Calculated properties

At the DFT-r2SCAN level, WRh6Pt2Zn in C2/m shows a ΔHf of -0.21 eV atom⁻¹.